First-principles data

compound  symmetry  functional  μ_Ce (excl. Pm 4f moments) [μ_B]
Cs3CePm2S6  C2/m  r²SCAN+rVV10  0.99